Computed values

Compound; Symmetry; Functional; Remark; Result
Hf3Ta3N; Fd-3m; r2SCAN; -; "quadrupole coupling size (N) 0.269 MHz; highest NQR line (N) 0.202 MHz"
MgHgZn3Te5 (magnesium mercury zinc telluride); R3m; PBEsol+D3; doubtful: it includes the strain energy of another functional's geometry; energy of formation -0.3 eV per atom